We ran derived from HSE06, and from the study of doping limits (r²SCAN, against HSE06's band edges) on MgAl4SiAs6 (P-421m) and found that its doping-limit window width is 0.63 eV.